DFT results

RbCuBr₂ (C2/c, #15) / r2SCAN+rVV10 / bulk modulus 20 GPa
orthorhombic PtGeSe(010) with a tetragonal CdZnTe₂(001) [zincblende (100)] overlayer / r2SCAN+rVV10 / work of separation 0.74 J/m2 / minimum interfacial distance 2.56 Å / interfacial dipole -0.67 eV
IrNb₃(PO₄)₆ (R3, #146) / r2SCAN shifted to the HSE06 gap + spin-orbit coupling / refractive index for 589 nm light polarised normal to the c axis 2.07 / n_c(589 nm) 2.13
La3Fe (P-1) / r2SCAN meta-GGA / La 5d PDOS at E_F (states/eV/La atom) 0.71 / La 4f PDOS at E_F (states/eV/La atom) 0.067 / Fe 3d PDOS at E_F (states/eV/Fe atom) 0.40
monoclinic GaAlO₃ (C2/m, #12), Ga monovacancy / r2SCAN with HSE06 band edges / emission FWHM at room temperature for electron capture in charge state -2 0.76 eV
C2/m As2Te3(100) on Pnma LaYO3(110) / r2SCAN+rVV10 with HSE06 band edges / valence band offset of As₂Te₃ with respect to LaYO₃ 1.69 eV / conduction band offset of As₂Te₃ with respect to LaYO₃ -4.01 eV
GeSe2 (Ibam) / r2SCAN+D4 / total magnetic moment per atom 0.00 μB/atom
Sr2CuRuO6 (Cm) / r2SCAN meta-GGA / elastic stiffness constant C46 5.5 GPa